Computed values

compound & space group & theory & remark & result \\
\hline
Cd$_{4}$Mg$_{2}$S$_{3}$Se$_{2}$Te & Cm & HSE06 & - & cell volume V (24 atoms) 655.2 Å³ \\
AsBi$_{2}$SbTi$_{4}$ & P2/m & PET-MAD-S 1.6 (machine-learned potential) & - & volume of the unit cell 170.5 Å³; number of formula units Z 1 \\
Ba2SrCa & Imm2 & SOGGA & - & unit cell volume 411.1 Å³; number of formula units Z 2 \\
Fe$_{2}$PuSi$_{2}$ & I4/mmm & MACE-MPA-0 (machine-learned potential) & not the ground state & unit cell volume (10 atoms) 152.8 Å³; volume per atom 15.28 Å³ \\
SbB5N6 & P3m1 & r²SCAN+D3(BJ)-ATM+SOC & - & cell volume V 131.2 Å³; number of atoms in the cell 12 \\
BiSeTe & C2/m & PET-OMAD-S (machine-learned potential) & - & cell volume 356.0 Å³; number of atoms in the cell 12; volume per atom 29.67 Å³ \\
Nb$_{5}$Re$_{3}$ & Im$\bar{3}$m & r2SCAN & - & unit cell volume 265.3 Å³; number of formula units Z 2 \\
natalyite (NaO$_{6}$Si$_{2}$V) & - & HSE06+D3 & - & cell volume 416.4 Å³; number of atoms in the cell 40 \\
Mg$_{5}$Se$_{4}$Te & R3m & LDA & - & cell volume V (hexagonal axes, 30 atoms) 817.3 Å³ \\
AuSbO4 & C2/c & r2SCAN & - & cell volume 397.9 Å³; number of atoms in the cell 24 \\
Cl$_{2}$IK$_{3}$ & P$\bar{3}$m1 & r²SCAN+D3(BJ) & - & unit-cell volume 205.6 Å³; number of atoms in the cell 6 \\
TaZn7 & Fm-3m & optPBE-vdW & - & cell volume V 502.6 Å³; number of formula units Z 4 \\
MoN$_{2}$W & P$\bar{6}$m2 & r²SCAN+SOC & - & unit cell volume (4 atoms) 46.68 Å³; volume per atom 11.67 Å³ \\
TaNbCuAl$_3$ & R3m, No. 160 & PET-MAD-S 1.6 (machine-learned potential) & - & unit cell volume (hexagonal axes) 268.3 Å³; number of atoms in the cell 18; volume per atom 14.90 Å³ \\
TaV2C2 & C2/m & r2SCAN & - & cell volume V (80 atoms) 890.4 Å³ \\
Ag$_{2}$CsF$_{3}$ & Immm & PBEsol & - & cell volume V (12 atoms) 223.3 Å³ \\
GeI$_{4}$Tl$_{2}$ & Pbca & r²SCAN+rVV10 & - & unit cell volume 1130 Å³; number of atoms in the cell 28; volume per atom 40.34 Å³ \\
GaMgPt & F$\bar{4}$3m & PBEsol & - & cell volume (Z = 4) 220.7 Å³ \\
W2S3Se & P3m1 & GFN1-xTB (tight binding) & - & volume of the unit cell 104.6 Å³; number of atoms in the cell 6; volume per atom 17.44 Å³ \\
CCa$_{5}$La$_{4}$ & R3m & PBE & - & unit cell volume (hexagonal axes, 30 atoms) 1095 Å³ \\
B$_{4}$RaS$_{7}$ & Pmn2$_{1}$ & r2SCAN & - & unit cell volume (24 atoms) 411.8 Å³; volume per atom 17.16 Å³ \\
PdNiIn2 & Fm-3m & PET-OMat-S (machine-learned potential) & - & conventional cell volume (16 atoms) 271.1 Å³ \\
PdY$_{3}$Zn$_{3}$ & Imm2 & r2SCAN & - & unit cell volume 308.8 Å³; number of atoms in the cell 14 \\
Cu$_6$BSn$_2$ & Fm$\bar{3}$m & PET-OMat-S (machine-learned potential) & - & unit-cell volume 503.7 Å³; number of atoms in the cell 36 \\
Au$_{2}$Re$_{2}$Ta$_{3}$ & I4/mmm & r2SCAN & - & conventional cell volume (14 atoms) 232.3 Å³ \\
AgNi2AlTe4 & I-42m & r²SCAN+rVV10 & - & cell volume V 416.9 Å³; number of atoms in the cell 16 \\
CdF$_{6}$Sn & R$\bar{3}$ & r²SCAN+rVV10 & - & cell volume V (hexagonal axes, Z = 3) 340.3 Å³; volume per atom 14.18 Å³ \\
La2O3 & R-3c & r2SCAN & - & unit-cell volume (hexagonal axes, Z = 6) 528.8 Å³ \\
Ti4Pd3Pt & Fmm2 & r2SCAN & - & conventional cell volume 495.2 Å³; number of formula units Z 4 \\
Au$_{4}$CoIn$_{2}$Sn & Pmm2 & PBEsol & - & volume of the unit cell 152.0 Å³; number of atoms in the cell 8; volume per atom 19.00 Å³ \\
AlGaSb$_{2}$ & Cm & PBEsol & - & unit cell volume 463.3 Å³; number of formula units Z 4 \\
Au$_{3}$Ba$_{3}$Zn & C2/m & r2SCAN & - & volume of the unit cell (28 atoms) 879.2 Å³ \\